Simulation summary

We ran r²SCAN on chalcopyrite BeGeN₂ (at a temperature of 300 K) and found that its 3rd-order/2nd-order force ratio in percent for thermal displacements with classical statistics is 12, its percentage contribution of four-phonon processes to the scattering of heat-carrying phonons is 1 and its percentage of lattice thermal conductivity from wave-like tunnelling is 0.00. We ran r²SCAN+U on strontium manganese oxide (Sr₄Mn₃O₁₀) (space group Cmce, no. 64) (at a temperature of 600 K) and found that its 3rd-order/2nd-order force ratio in percent for thermal displacements with classical statistics is 20, its percentage contribution of four-phonon processes to the scattering of heat-carrying phonons is 22 and its percentage of lattice thermal conductivity from wave-like tunnelling is 50. When Ba3Si2B6O16 (space group P-1) (at 600 K) is calculated with r²SCAN, the 3rd-order/2nd-order force ratio in percent for thermal displacements with classical statistics is 17, the percentage contribution of four-phonon processes to the scattering of heat-carrying phonons is 17 and the percentage of lattice thermal conductivity from wave-like tunnelling is 33. When Pt2Mo-type VNi₂ (at a temperature of 600 K) is calculated with r²SCAN, the 3rd-order/2nd-order force ratio in percent for thermal displacements with classical statistics is 20, the percentage contribution of four-phonon processes to the scattering of heat-carrying phonons is 18 and the percentage of lattice thermal conductivity from wave-like tunnelling is 1. When MnAuO3 (space group P21/m) (at 300 K) is calculated with r²SCAN+U, the 3rd-order/2nd-order force ratio in percent for thermal displacements with classical statistics is 14, the percentage contribution of four-phonon processes to the scattering of heat-carrying phonons is 5 and the percentage of lattice thermal conductivity from wave-like tunnelling is 1. When KSmF4 (space group Pnma) (at 600 K) is calculated with r²SCAN, the 3rd-order/2nd-order force ratio in percent for thermal displacements with classical statistics is 27, the percentage contribution of four-phonon processes to the scattering of heat-carrying phonons is 12 and the percentage of lattice thermal conductivity from wave-like tunnelling is 29. When SrAl4Sb2O12 (space group I4/m) (at 300 K) is calculated with r²SCAN, the 3rd-order/2nd-order force ratio in percent for thermal displacements with classical statistics is 11, the percentage contribution of four-phonon processes to the scattering of heat-carrying phonons is 9 and the percentage of lattice thermal conductivity from wave-like tunnelling is 10. When FeSn2 (space group I4/mcm) (at 300 K) is calculated with r²SCAN, the 3rd-order/2nd-order force ratio in percent for thermal displacements with classical statistics is 17, the percentage contribution of four-phonon processes to the scattering of heat-carrying phonons is 8 and the percentage of lattice thermal conductivity from wave-like tunnelling is 2. When o-phosphorus pentoxide (at a temperature of 600 K) is calculated with r²SCAN, the 3rd-order/2nd-order force ratio in percent for thermal displacements with classical statistics is 18. When NiSn(PO₄)₂ (space group P2₁/m, no. 11) (at a temperature of 300 K) is calculated with r²SCAN+U, the 3rd-order/2nd-order force ratio in percent for thermal displacements with classical statistics is 12, the percentage contribution of four-phonon processes to the scattering of heat-carrying phonons is 5 and the percentage of lattice thermal conductivity from wave-like tunnelling is 3. We ran r²SCAN on Ca₄P₆N₁₂S (space group I4̄3m, no. 217) (at a temperature of 600 K) and found that its 3rd-order/2nd-order force ratio in percent for thermal displacements with classical statistics is 17, its percentage contribution of four-phonon processes to the scattering of heat-carrying phonons is 27 and its percentage of lattice thermal conductivity from wave-like tunnelling is 35. When MnInO3 (space group P63cm) (at 600 K) is calculated with r²SCAN+U, the 3rd-order/2nd-order force ratio in percent for thermal displacements with classical statistics is 23, the percentage contribution of four-phonon processes to the scattering of heat-carrying phonons is 17 and the percentage of lattice thermal conductivity from wave-like tunnelling is 29. We ran r²SCAN on Ni3Sn-type Ti₃In (at a temperature of 600 K) and found that its 3rd-order/2nd-order force ratio in percent for thermal displacements with classical statistics is 18, its percentage contribution of four-phonon processes to the scattering of heat-carrying phonons is 9 and its percentage of lattice thermal conductivity from wave-like tunnelling is 5. When calcium zinc hafnium sulfide (Ca₂ZnHfS₅) (space group Cmc2₁, no. 36) (at a temperature of 300 K) is calculated with r²SCAN, the 3rd-order/2nd-order force ratio in percent for thermal displacements with classical statistics is 19, the percentage contribution of four-phonon processes to the scattering of heat-carrying phonons is 9 and the percentage of lattice thermal conductivity from wave-like tunnelling is 18. When magnesium zinc selenide (MgZnSe₂) (space group Pmn2₁, no. 31) (at a temperature of 600 K) is calculated with r²SCAN+rVV10, the 3rd-order/2nd-order force ratio in percent for thermal displacements with classical statistics is 30, the percentage contribution of four-phonon processes to the scattering of heat-carrying phonons is 25 and the percentage of lattice thermal conductivity from wave-like tunnelling is 3. We ran r²SCAN on CuGa5S8 (space group P-42m) (at 300 K) and found that its 3rd-order/2nd-order force ratio in percent for thermal displacements with classical statistics is 18, its percentage contribution of four-phonon processes to the scattering of heat-carrying phonons is 9 and its percentage of lattice thermal conductivity from wave-like tunnelling is 2. We ran r²SCAN on 211 MAX phase vanadium aluminum carbide (at a temperature of 600 K) and found that its 3rd-order/2nd-order force ratio in percent for thermal displacements with classical statistics is 17, its percentage contribution of four-phonon processes to the scattering of heat-carrying phonons is 24 and its percentage of lattice thermal conductivity from wave-like tunnelling is 1. When gadolinium lutetium sulfide (GdLu₃S₆) (space group P2₁/m, no. 11) (at a temperature of 300 K) is calculated with r²SCAN, the 3rd-order/2nd-order force ratio in percent for thermal displacements with classical statistics is 16, the percentage contribution of four-phonon processes to the scattering of heat-carrying phonons is 5 and the percentage of lattice thermal conductivity from wave-like tunnelling is 6. We ran r²SCAN on calcium molybdenum oxide (Ca₂MoO₅) (space group C2, no. 5) (at a temperature of 300 K) and found that its 3rd-order/2nd-order force ratio in percent for thermal displacements with classical statistics is 15, its percentage contribution of four-phonon processes to the scattering of heat-carrying phonons is 8 and its percentage of lattice thermal conductivity from wave-like tunnelling is 5. We ran r²SCAN on Sr3MgSi2O8 (space group C2/c) (at 600 K) and found that its 3rd-order/2nd-order force ratio in percent for thermal displacements with classical statistics is 20, its percentage contribution of four-phonon processes to the scattering of heat-carrying phonons is 26 and its percentage of lattice thermal conductivity from wave-like tunnelling is 54. We ran r²SCAN+rVV10 on manganese zirconium selenide (MnZrSe₃) (space group P2₁/m, no. 11) (at a temperature of 300 K) and found that its 3rd-order/2nd-order force ratio in percent for thermal displacements with classical statistics is 20, its percentage contribution of four-phonon processes to the scattering of heat-carrying phonons is 13 and its percentage of lattice thermal conductivity from wave-like tunnelling is 11. When SrB2O4 (space group P21/c) (at 600 K) is calculated with r²SCAN, the 3rd-order/2nd-order force ratio in percent for thermal displacements with classical statistics is 15, the percentage contribution of four-phonon processes to the scattering of heat-carrying phonons is 9 and the percentage of lattice thermal conductivity from wave-like tunnelling is 18. When sodium calcium ruthenium oxide (NaCa₃RuO₆) (space group R3̄c, no. 167) (at a temperature of 600 K) is calculated with r²SCAN, the 3rd-order/2nd-order force ratio in percent for thermal displacements with classical statistics is 23, the percentage contribution of four-phonon processes to the scattering of heat-carrying phonons is 12 and the percentage of lattice thermal conductivity from wave-like tunnelling is 27. When Ge3SeS2 (space group P21/m) (at 600 K) is calculated with r²SCAN+rVV10, the 3rd-order/2nd-order force ratio in percent for thermal displacements with classical statistics is 27, the percentage contribution of four-phonon processes to the scattering of heat-carrying phonons is 24 and the percentage of lattice thermal conductivity from wave-like tunnelling is 20. When CrRh3 (space group Pm-3m) (at 600 K) is calculated with r²SCAN, the 3rd-order/2nd-order force ratio in percent for thermal displacements with classical statistics is 19, the percentage contribution of four-phonon processes to the scattering of heat-carrying phonons is 26 and the percentage of lattice thermal conductivity from wave-like tunnelling is 2. When Ag3(CO3)2 (space group P-1) (at 300 K) is calculated with r²SCAN+rVV10, the 3rd-order/2nd-order force ratio in percent for thermal displacements with classical statistics is 15, the percentage contribution of four-phonon processes to the scattering of heat-carrying phonons is 28 and the percentage of lattice thermal conductivity from wave-like tunnelling is 23. When NiSi(BO₃)₂ (space group R3̄, no. 148) (at a temperature of 600 K) is calculated with r²SCAN+U, the 3rd-order/2nd-order force ratio in percent for thermal displacements with classical statistics is 15, the percentage contribution of four-phonon processes to the scattering of heat-carrying phonons is 7 and the percentage of lattice thermal conductivity from wave-like tunnelling is 6. We ran r²SCAN+U on crednerite CuMnO₂ (at a temperature of 300 K) and found that its 3rd-order/2nd-order force ratio in percent for thermal displacements with classical statistics is 18, its percentage contribution of four-phonon processes to the scattering of heat-carrying phonons is 13 and its percentage of lattice thermal conductivity from wave-like tunnelling is 1. When manganese chromium sulfide (Mn₃CrS₆) (space group R3̄, no. 148) (at a temperature of 600 K) is calculated with r²SCAN, the 3rd-order/2nd-order force ratio in percent for thermal displacements with classical statistics is 29, the percentage contribution of four-phonon processes to the scattering of heat-carrying phonons is 8 and the percentage of lattice thermal conductivity from wave-like tunnelling is 29. When Ni2ZrSnO6 (space group R3) (at 300 K) is calculated with r²SCAN+U, the 3rd-order/2nd-order force ratio in percent for thermal displacements with classical statistics is 15, the percentage contribution of four-phonon processes to the scattering of heat-carrying phonons is 3 and the percentage of lattice thermal conductivity from wave-like tunnelling is 2. We ran r²SCAN+U on gallium molybdenum oxide (GaMoO₄) (space group I4₁md, no. 109) (at a temperature of 600 K) and found that its 3rd-order/2nd-order force ratio in percent for thermal displacements with classical statistics is 19, its percentage contribution of four-phonon processes to the scattering of heat-carrying phonons is 8 and its percentage of lattice thermal conductivity from wave-like tunnelling is 14. We ran r²SCAN+rVV10 on La₄N₂Te₃ (space group C2/m, no. 12) (at a temperature of 600 K) and found that its 3rd-order/2nd-order force ratio in percent for thermal displacements with classical statistics is 22, its percentage contribution of four-phonon processes to the scattering of heat-carrying phonons is 16 and its percentage of lattice thermal conductivity from wave-like tunnelling is 13.